Computed values

Within r2SCAN+U, potassium lutetium cobalt oxide (KLuCoO<sub>3</sub>) [Cmcm, No. 63] is found to have an average electron effective mass of 3.40 m₀.